Computed values

## monoclinic FeS₈Ti₄ (C2/m)
DFT (r2SCAN) results
local magnetic moment on Fe: 3.16 Bohr magnetons

## cubic Ar(100)/cubic CaO(100) interface
r²SCAN+rVV10 results
W_sep: 0.132 J m⁻²
shortest interatomic distance across the interface: 3.29 Å
interfacial dipole: -0.354 eV

## orthorhombic Na₂S₂Zn (Ibam)
DFT (r2SCAN) results
average LO phonon energy: 32 meV

## amorphous InGaZnO4, Cr on In's site
hybrid DFT (HSE06) results
remark: this method missed its lab check; a learned potential made the glass
standard deviation over sites of the vertical charge transition level above the VBM, charge +2 to +1: 0.33 eV
standard deviation over sites of the vertical charge transition level above the VBM, charge 0 to +1: 0.30 eV
standard deviation over sites of the vertical charge transition level above the VBM, charge -1 to 0: 0.48 eV